Computed values

compound, space group, theory, remark, result
tetragonal silver bismuth tungstate, I-4, HSE06, -, total magnetic moment per formula unit 0.00 μ_B
hexagonal YNi4B, P6/mmm, r²SCAN, -, total magnetic moment 0.00 μB/formula unit
Cs3MnCl4, R-3m, r²SCAN+U, -, magnetic moment 0.00 μB per formula unit
cubic TmLi2In, Fm-3m, PW91, another spin order may be lower, magnetic moment per formula unit 1.48 μB
orthorhombic FeCo2B, Cmcm, r²SCAN, -, magnetic moment per formula unit 5.6 μB
Ba2OsAlO6, Fm-3m, LDA, not the ground state, total magnetic moment 1.07 μB/formula unit
triclinic Ba2GeSiP4, P-1, r²SCAN, -, magnetic moment 0.00 μB/formula unit
Cd4TeS3, I-42m, r²SCAN, -, magnetic moment 0.00 μB per formula unit
monoclinic Rb2Y2BiO6, C2/m, r²SCAN, -, total spin moment 1.00 μB per formula unit
Ho3Tl5, Cmcm, r²SCAN, 4f moments left out, magnetic moment 0.00 μB/formula unit
trigonal Ti3Ag2Al4, P-3m1, r²SCAN, -, net moment per formula unit 0.00 μB
hexagonal PuAu5, P6/mmm, SCAN+rVV10, another spin order may be lower, net magnetic moment 5.85 μB/formula unit
monoclinic TiMnIr2Br12, C2, r²SCAN, another spin order may be lower, total magnetic moment per formula unit 5.00 μ_B
WRu3, P63/mmc, vdW-DF-cx, -, total magnetic moment 0.00 μB/formula unit
cubic uranium monoxide, Fm-3m, PBEsol, -, net moment 1.8 μB/formula unit
tetragonal VPt9Al2, P4/mmm, r²SCAN, -, total magnetic moment 0.94 μB/formula unit
tetragonal Ba2SnMnO6, P4/mmm, PBE, not the ground state, total spin moment 3.0 μB per formula unit
scheelite-type ErAsO4, -, PBEsol, another spin order may be lower, magnetic moment 3.0 μB/formula unit
trigonal H2FeO2, P-3m1, rVV10, other calculations of this phase find no net moment, magnetic moment per formula unit 4.0 μB
hexagonal MoFeAl4, P6_422, r²SCAN, -, magnetic moment 2.0 μB per formula unit
KFeTe2, I-4m2, r²SCAN, -, magnetic moment 0.00 μB per formula unit
orthorhombic CePtGa4, Cmcm, r²SCAN, the magnetic order is undecided, magnetic moment 0.00 μB/formula unit
monoclinic SrMn4Be10As10, C2/m, r²SCAN, -, magnetic moment 0.00 μB/formula unit
tetragonal NiRu2B2, P4/mbm, r²SCAN, -, net moment per formula unit 0.00 μB
triclinic Rb3CuCl5, P-1, r²SCAN+rVV10, the magnetic order is undecided, total magnetic moment 1.00 μB/formula unit
Rh2CoAl3, P4/mmm, MS0, -, magnetic moment 0.55 μB/formula unit
monoclinic Na3LaAl2P4, Cm, r²SCAN, -, magnetic moment 0.00 μB/formula unit
orthorhombic Al4SiC4, Pnnm, r²SCAN, -, total magnetic moment per formula unit 0.00 μ_B
AuFe2Zn, P4/mmm, PBEsol, another spin order may be lower, magnetic moment per formula unit 5.0 μB
PtMoO5, P21/c, r²SCAN, -, net moment 0.00 μB/formula unit
tetragonal CsHgCl3, I4/mcm, r²SCAN, -, net moment per formula unit 0.00 μB
triclinic BaSrSi4O4N4, P1, HSE06, -, magnetic moment per formula unit 0.00 μB